Simulation summary

compound	symmetry	case	functional	remark	net spin moment [μB/atom]
PrMn₂GeSi	I4mm, tetragonal	-	r²SCAN	4f moments left out	0.0
Mo₂Ni₃P	P6₃/mmc, hexagonal	-	r²SCAN	-	0.2
Cr₂ZrTi₂CP₄	Imm2, orthorhombic	-	r²SCAN	-	0.6
SrMgPdGa	R3m, rhombohedral	-	r²SCAN	-	0.0
MnTe	Cmc2₁, orthorhombic	-	HSE	-	0.0
α-Sr₃(PO₄)₂	-	-	HSE	-	0.0
TaNbMn	Imma	spins alternating (100) planes	r²SCAN	-	0.0
W₃VCrN₅	R3m, rhombohedral	-	r²SCAN	not the ground state	0.5
TiAu₅	Cmmm, orthorhombic	at 10 GPa	HSEsol	-	0.2
BaLa₂PtO₅	P4/mbm, tetragonal	-	r²SCAN	-	0.0
Sr₁₆AlGe₇O₃₂	P1, triclinic	-	r2SCANh	the magnetic order is undecided	0.0
Mg₄NiO₅	C2/m, monoclinic	-	r2SCAN+U	-	0.2
Cu₃₇In₃Ga₆Si₆	R3m, rhombohedral	-	r²SCAN	-	0.0
YSnI₅	C2/m, monoclinic	-	r²SCAN	-	0.0
CsTi₃₀Ga₉C₁₈O₆	P-62m, hexagonal	-	r²SCAN	-	0.0
Mn₂FeGe₃	Cmmm, orthorhombic	-	r²SCAN	-	1.0
corundum-type Ga₂O₃	-	-	r2SCANh	-	0.0
CrTi2NbN4	Cmmm	-	r²SCAN	-	0.0
Cr₆Ni₁₆Si₇ G phase	-	-	r²SCAN	-	0.3
Bi₂CuO₄	P4/ncc, tetragonal	-	r²SCAN	-	0.0
NdSb5O12	R-3m	-	r²SCAN	4f moments left out	0.0
Na₂PtTe₃	C2/m, monoclinic	-	r2SCAN+rVV10	-	0.0
AgPdF₄	C2/m, monoclinic	-	r²SCAN	-	0.0
o-TbMnO₃	-	-	BEEF-vdW	in its own antiferromagnetic order; 4f moments left out	0.0